At the LDA level, the (010) surface of Pb4S3Se (space group P21/m) (8.4 Å film) shows a calculated band gap of 1.15 eV.

According to WC, K4H2ClBr (space group P2/m) (+1.5% biaxial strain in the (001) plane) has a calculated band gap of 3.45 eV.

According to HSE06, La2Zn3Al (space group Cm) (on the lattice of Y2Zn3Al) has a calculated band gap of 0.00 eV.

According to r2SCAN+U, MnFe3Nb8O24 (space group P1) has a calculated band gap of 1.92 eV.

At the MS-B86bl level, zincblende CdTe (space group F-43m) (+1.5% shear strain between [001] and [110]) shows a calculated band gap of 0.82 eV. Experimentally, unstrained CdTe (β, F-43m) has a band gap of 1.44 eV (300 K).

At the HSE06 level, fülöppite Pb3Sb8S15 shows a calculated band gap of 2.19 eV. Measurements on Pb3Sb8S15 (C2/c) find a band gap of 1.6 eV (fülöppite).

At the HSE06 level, MgPTe3 (space group C2/m) shows a calculated band gap of 1.48 eV.

According to PBEsol, orthorhombic Bi2Se3 (space group Pnma) (+1.5% biaxial strain in the (001) plane, other dimensions held) has a calculated band gap of 0.92 eV. Experimentally, unstrained Bi2Se3 (phase not stated) has a band gap of 0.3 eV (direct).

At the r²SCAN level, SrAl3CmO7 (space group Cmm2) shows a calculated band gap of 4.13 eV.

At the r²SCAN level, Ca3Zn2Ga4 (space group C2/m) shows a calculated band gap of 0.00 eV.

At the HISS level, Ni2GaSiGe2 (space group P1) shows a calculated band gap of 0.00 eV.

At the HISS+SOC level, SrY2P (space group R-3m) (on the lattice of CaY2P) shows a calculated band gap of 0.00 eV.

According to HSE06, Ni17Ge4Se4 (space group P4mm) has a calculated band gap of 0.00 eV.

According to HSE06, TlV2WO8 (space group C2/m) has a calculated band gap of 0.00 eV.

According to HSE06, a configurationally random alloy of Y0.25La0.75CoO3 (space group Pnma) has a calculated band gap of 2.72 eV.

At the r²SCAN level, WRh2Cu (space group Fmmm) shows a calculated band gap of 0.00 eV.